{"compound": "HfZr4C5", "space_group": "I4/mmm", "system": "(110) surface, 4.7 Å film", "method": "r2SCAN", "surface energy σ [J/m²]": 1.79}
{"compound": "Mo2W3Ta2", "space_group": "R-3m", "method": "r2SCAN", "bulk modulus B [GPa]": 274}
{"compound": "AlTaCo2", "space_group": "Fm-3m", "system": "neutral vacancy on the cobalt sublattice, Co-rich", "method": "r2SCAN", "unrelaxed formation energy E_f [eV]": 2.14, "total magnetic moment change ΔM [μ_B]": -3}
{"compound": "NaSH", "space_group": "P21/m", "method": "r2SCAN", "energy offset between the first and second valence bands [eV]": 0.00}